Task: estimate the r2SCAN result for orthorhombic EuGa2Se4 (Cccm) (remark: the magnetic order is undecided).
Answer: total magnetic moment 0.00 μB/formula unit

Q: What does r²SCAN+rVV10 give for InCrTe3 (P21/m)?
A: The total magnetic moment is 0.00 μB/formula unit.

Q: What does r2SCAN give for cubic AgO32Pd24Sr7 (Im-3)?
A: The total magnetic moment is 0.00 μB/formula unit.

Task: estimate the r2SCAN result for cubic CdTe2 (Pa-3).
Answer: total magnetic moment 0.00 μB/formula unit

Task: estimate the r2SCAN result for orthorhombic BeCoCrO4 (Pnma) (remark: another spin order may be lower).
Answer: total magnetic moment 3.00 μB/formula unit

Q: What does r2SCAN give for Ba2WPN5 (P21)?
A: The total magnetic moment is 0.00 μB/formula unit.

Task: estimate the r²SCAN+U result for tetragonal Fe5Mo5NaO30Sr9 (I-4).
Answer: total magnetic moment 21.0 μB/formula unit

Q: What does r2SCAN give for rhombohedral B2CoPt2 (R-3m)?
A: The total magnetic moment is 0.00 μB/formula unit.

Task: estimate the vdW-DF-C09 result for monoclinic Cl12OsS2 (C2/m) (remark: another spin order may be lower).
Answer: total magnetic moment 2.00 μB/formula unit

Q: What does r2SCAN give for cubic Cu2MnO4 (Fd-3m)?
A: The total magnetic moment is 1.00 μB/formula unit.

Q: What does LDA give for orthorhombic Cl4Cr4OS3 (Pmm2) (remark: another spin order may be lower)?
A: The total magnetic moment is 12.0 μB/formula unit.

Q: What does r2SCAN give for tetragonal Ag4Zn3 (I4/mmm)?
A: The total magnetic moment is 0.00 μB/formula unit.

Task: estimate the r2SCAN result for YBi2O4I (P4/mmm).
Answer: total magnetic moment 0.00 μB/formula unit

Task: estimate the r2SCAN result for rock-salt LaN (Fm-3m).
Answer: total magnetic moment 0.00 μB/formula unit

Q: What does r2SCAN give for tetragonal Ag2CoO4Si (I-42m) (remark: another spin order may be lower)?
A: The total magnetic moment is 3.02 μB/formula unit.

Task: estimate the r²SCAN+rVV10 result for tetragonal IrMn2PtSn2 (P-4m2) (remark: doubtful; another spin order may be lower).
Answer: total magnetic moment 7.85 μB/formula unit